Computed values

r2SCAN meta-GGA predicts that copper silicide (Cu$_2$Si) (space group P$\bar{6}$2m) has a volume of the conventional unit cell of 108.4 Å³ and a number of atoms in the cell of 9.
HSE06 hybrid DFT gives Hg$_4$MgS$_4$Te (space group Imm2) a unit cell volume of 538.8 Å³ and a number of atoms in the cell of 20.
HSE06 hybrid DFT predicts that rubidium indium oxide (RbInO$_2$) (space group R$\bar{3}$m) has a volume of the conventional unit cell (hexagonal axes) of 185.8 Å³ and a number of formula units Z of 3.
r2SCAN+rVV10 gives Pb2F3 (space group Pmmn) a conventional cell volume of 1484 Å³ and a number of atoms in the cell of 80.
PET-OMat-S (machine-learned potential) predicts that Li10SiP2Se12 (space group P42mc) has a unit cell volume (50 atoms) of 1139 Å³.
DFT (PBE) predicts that gadolinium yttrium oxide (Gd$_2$Y$_4$O$_9$) (space group C2/m) has a unit cell volume (Z = 2) of 427.2 Å³.
r2SCAN meta-GGA predicts that Pt2Co3Si10 (space group R-3m) has a conventional cell volume (hexagonal axes) of 621.5 Å³ and a number of formula units Z of 3.
r2SCAN meta-GGA predicts that ScGeSe (space group P4/nmm) has a cell volume V (6 atoms) of 117.7 Å³.